Calculated properties

At the r²SCAN level, ScCu2Zn2Ga2 (space group C2/m) (remark: metallic, and in good metals electrons carry most of the heat) shows a bulk over shear modulus of 3.11, a longitudinal sound speed of 4.44 km/s, a transverse sound speed of 2.11 km/s, a mean sound speed of 2.37 km/s, a Debye temperature of 285 K and a minimum lattice thermal conductivity of 0.79 W/(m K).
At the r2SCAN + spin-orbit coupling level, electron carriers in chalcopyrite MgGeAs2 shows a highest power factor over relaxation time (with a coefficient of at least 100 microvolt per K, 300 K) of 18 ×10¹⁰ W/(m K² s).
At the HISS level, Cs2LiCdF6 (space group I4/mmm) (remark: doubtful: it relaxed to a cell whose proportions differ from the given one's by over 8%) shows a volume of 17.2 Å³ per atom.
At the r²SCAN level, Nb4AuSiC2 (space group No. 187) shows an electrons per atom (filled shells, C 2p) of 3.2 and a band centre from the Fermi level (filled shells, C 2p) of -4.64 eV.
At the r²SCAN level, ThUC2 (space group R-3m) shows a bulk modulus of 144 GPa.
At the GGA-PBEsol level, the Nb-Ir-Ni compound Nb6IrNi (space group No. 200) shows a lowest optical phonon at the zone centre (negative if imaginary) of 109.5 cm⁻¹, an electron-phonon coupling constant λ of 0.490 and an electrons' mean free path at 300 K of 3.016 nm.
According to r²SCAN, the sodium tantalum nitride Na3Ta8N12 (space group No. 12) has a bulk modulus of 196 GPa.
According to SCAN+rVV10, nickel-site copper (Cu_Ni) (site 2 of 4) in Pd-Ni compound PdNi7 (space group No. 123) (14.3% Cu doping) has a density of states within about 0.4 eV of the Fermi level of 1.085 states/eV per atom, a spin polarisation near the Fermi level of -69.96 %, a net spin moment of the cell of 4.563 μB and a largest spin moment on one atom of 0.840 μB.
According to HSE, the Ca-Sc-Au-Sn compound CaScAuSn (space group No. 216) has a calculated band gap of 0.00 eV.
According to r2SCAN+rVV10, NaTlGe2Cl6 (space group No. 15) has a field gradient Vzz (Na) of -0.53 ×10²¹ V/m², a field gradient's asymmetry (Na) of 0.39, a quadrupole coupling size (Na) of 1.33 MHz, a highest NQR line (Na) of 0.682 MHz, a field gradient Vzz (Tl) of 9.88 ×10²¹ V/m² and a field gradient's asymmetry (Tl) of 0.53.
According to r2SCAN + spin-orbit coupling, p-type conduction in Al4B6O15 (space group No. 146) has a Seebeck coefficient at 900 K (doping 1e+18 per cm³) of 792 μV/K, a Seebeck coefficient at 900 K (doping 1e+19 per cm³) of 593 μV/K, a Seebeck coefficient at 900 K (doping 1e+20 per cm³) of 394 μV/K and a Seebeck coefficient at 900 K (doping 1e+21 per cm³) of 191 μV/K.
At the r²SCAN level, the Hf-Zr-Mo compound HfZrMo (space group No. 107) shows a plasma frequency of 4.41 eV, a rms Fermi velocity of 3.71 ×10⁵ m/s, a resistivity times mean free path of 9.97 ×10⁻¹⁶ Ω m², a lowest plasma frequency of 3.45 eV, a highest plasma frequency of 4.82 eV and a resistivity times mean free path along best axis of 8.20 ×10⁻¹⁶ Ω m².